Simulation summary

PW91 run on AlWTiC [P63mc] finished: volume of the unit cell (8 atoms) = 108.6 Å³